DFT (r2SCAN) predicts that RbScO2 (P63/mmc, hexagonal) has a magnetic moment per formula unit of 0.00 μB.
mBEEF predicts that NaLiCoS2 (Cm) has a magnetic moment per formula unit of 0.00 μB.
AM05 predicts that CrNi6Sn (P4/mmm, tetragonal) has a magnetic moment per formula unit of 1.80 μB.
DFT (r2SCAN) predicts that MgAu3 (Pm-3m, cubic) has a magnetic moment per formula unit of 0.00 μB.
r2SCAN+rVV10 predicts that Ba2ZnAs2 (Ibam, orthorhombic) has a magnetic moment per formula unit of 0.00 μB.
DFT (r2SCAN) gives LiZrIrSn (F-43m, cubic) a magnetic moment per formula unit of 0.00 μB.
PBE+U gives Tl4NiF7 (F-43m, cubic) (remark: another spin order may be lower) a magnetic moment per formula unit of 1.00 μB.
DFT (r2SCAN) predicts that ScMn2Al5 (I4/mmm, tetragonal) (remark: other calculations of this phase find no net moment) has a magnetic moment per formula unit of 5.90 μB.